Calculated properties

Calculations on Sr2ZnPoO6 (space group C2/m) with r2SCAN shifted to the HSE06 gap yield a calculated onset above band gap of 0.68 eV, an onset of direct absorption at 10 per μm of 2.58 eV, a direct absorption at 589 nm of 0.50 per μm and an efficiency of an ideal solar cell 0.5 μm thick by direct absorption of 14.4 %.